Crystal  Symmetry  Case  Functional  Result  lab value
SrCa2BiN  P4/mmm  at 300 K  r2SCAN+rVV10  lattice thermal conductivity (a) 4.7 W/(m K); lattice thermal conductivity (b) 4.7 W/(m K); lattice thermal conductivity (c) 3.6 W/(m K)  -
BiO$_{6}$SbSn  P-31c  300 K  r²SCAN  lattice thermal conductivity 5.8 W/(m K); isotopically pure lattice thermal conductivity 5.9 W/(m K); lattice thermal conductivity in 100 nm grains 4.3 W/(m K); lattice thermal diffusivity 2.5 mm²/s; isochoric heat capacity 2.32 MJ/(m³ K); heat capacity weighted anharmonic linewidth percent of frequency 1.3  -
Br$_{3}$CsV  P6$_{3}$/mmc  300 K  r2SCAN+U+rVV10  lattice thermal conductivity (a) 0.56 W/(m K); lattice thermal conductivity (b) 0.56 W/(m K); lattice thermal conductivity (c) 2.0 W/(m K)  -
orthorhombic FeSi$_{2}$  -  300 K  r²SCAN  lattice thermal conductivity 27 W/(m K); isotopically pure lattice thermal conductivity 28 W/(m K); lattice thermal conductivity in 100 nm grains 16 W/(m K); lattice thermal diffusivity 9.9 mm²/s; isochoric heat capacity 2.72 MJ/(m³ K); heat capacity weighted anharmonic linewidth percent of frequency 0.32  thermal conductivity = 12 W/(m K) (ceramic, 293 K)